DFT results

At the DFT-LDA level, LaIrP in I41md, No. 109 shows a density of states within about 0.2 eV of the Fermi energy of 0.598 states/eV per atom.

According to r2SCAN meta-GGA, ZrHf2N in P4/nmm, No. 129 has a density of states within about 0.2 eV of the Fermi energy of 0.591 states/eV per atom, a Voigt–Reuss–Hill shear modulus of 87.50 GPa, an isotropic Young's modulus in the Voigt–Reuss–Hill (VRH) scheme of 218.6 GPa, an elastic tensor component C11 of 278.2 GPa, an elastic tensor component C12 of 83.06 GPa and an elastic tensor component C13 of 100.0 GPa.

At the r2SCAN meta-GGA level, LuCr4C4 in I4/m shows a density of states within about 0.2 eV of the Fermi energy of 0.773 states/eV per atom.

According to r2SCAN meta-GGA, TaW3Mo4 in Pmm2, No. 25 has a density of states within about 0.2 eV of the Fermi energy of 0.441 states/eV per atom.